Simulation summary

Task: estimate the DFT-r2SCAN result for Nb₃₆CdSr₅O₉₆ in C2.
Answer: conventional cell volume 3560 Å³ and number of formula units Z 2

Task: estimate the DFT-HSE06 result for AlFeAc₂O₆ in R3̄.
Answer: conventional cell volume (hexagonal axes) 358.8 Å³, number of formula units Z 3 and volume per atom 11.96 Å³

Q: What does vdW-DF3-opt1 give for C₇H₄I₂O in P2₁?
A: The conventional cell volume is 397.7 Å³ and the number of formula units Z is 2.

Q: What does PBE+D3(BJ) give for MoTaS₂Se₂ in P3m1?
A: The unit-cell volume is 231.1 Å³ and the number of formula units Z is 2.

Task: estimate the PET-OMat-S (machine-learned potential) result for GaBSb₂ in P3m1.
Answer: unit cell volume 95.33 Å³, number of atoms in the cell 4 and volume per atom 23.83 Å³

Q: What does DFT-r2SCAN give for Mo3Fe2C in P4132?
A: The unit cell volume is 307.4 Å³ and the number of atoms in the cell is 24.

Q: What does DFT-HSE06 give for In₄P₃Sb in Pmm2?
A: The unit cell volume is 222.2 Å³ and the number of formula units Z is 1.

Q: What does TPSS give for MgBe3Se3Te in Pmm2?
A: The volume of the unit cell (Z = 1) is 167.2 Å³.

Task: estimate the PET-OMat-S+D3(BJ) (machine-learned potential) result for tellurium dioxide in Pmc2₁.
Answer: conventional cell volume 183.4 Å³ and number of formula units Z 4

Task: estimate the DFT-PBE result for Rb3TiF7 in P4/mbm.
Answer: unit cell volume (22 atoms) 416.1 Å³ and volume per atom 18.91 Å³

Q: What does DFT (LDA) give for SnCd₂PbTe₄ in Pmmm?
A: The unit-cell volume is 229.1 Å³ and the number of formula units Z is 1.

Task: estimate the DFT-r2SCAN result for V₃SrO₉ in C222₁.
Answer: unit-cell volume 882.4 Å³ and number of atoms in the cell 52

Q: What does r2SCAN+rVV10 give for GeS₄ in P2₁?
A: The unit cell volume (40 atoms) is 1059 Å³ and the volume per atom is 26.47 Å³.

Task: estimate the PET-OMAD-S (machine-learned potential) result for Ga₂InSbAs₂ in Cm.
Answer: unit cell volume 316.0 Å³, number of atoms in the cell 12 and volume per atom 26.33 Å³

Q: What does DFT-PBEsol give for InTlNa₂Br₄ in P1̄?
A: The volume of the unit cell is 495.3 Å³ and the number of formula units Z is 2.

Task: estimate the r2SCAN+rVV10 result for Rb2CdF4 in I4/mmm.
Answer: unit cell volume 265.0 Å³, number of atoms in the cell 14 and volume per atom 18.93 Å³

Task: estimate the DFT (LDA) result for Ge₂SbAsTe₅ in P3m1.
Answer: cell volume (Z = 1) 242.0 Å³ and volume per atom 26.89 Å³

Task: estimate the DFT-r2SCAN result for CoLaAs₂ in P4/nmm.
Answer: cell volume V 162.2 Å³ and number of atoms in the cell 8

Q: What does DFT-PBE give for NbTiZrN₃ in I4mm?
A: The cell volume V (Z = 2) is 131.2 Å³.

Task: estimate the DFT-r2SCAN result for Ag₂RbCs₃F₉ in P3̄m1.
Answer: volume of the unit cell (Z = 1) 291.0 Å³

Q: What does PET-OMat-S (machine-learned potential) give for In₃AgNd in I4mm?
A: The cell volume V is 257.1 Å³ and the number of atoms in the cell is 10.

Task: estimate the PET-MAD-S 1.6 (machine-learned potential) result for Ta4NbN5 in P-6m2.
Answer: conventional cell volume 107.6 Å³ and number of atoms in the cell 10

Q: What does SevenNet-l3i5 (machine-learned potential) give for face-centered cubic magnesium?
A: The cell volume is 91.98 Å³ and the number of atoms in the cell is 4.

Task: estimate the r2SCAN+rVV10 result for In₃SeBr₃ in Pmc2₁.
Answer: cell volume 437.9 Å³ and number of atoms in the cell 14